Calculated properties

- O0.6Ga0.4 glass, gadolinium replacing gallium (Gd_Ga): HSE06 hybrid DFT (remark: this method failed its lab check; a learned potential made the glass) standard deviation of the (+1/0) trap level above EV among sites 0.33 eV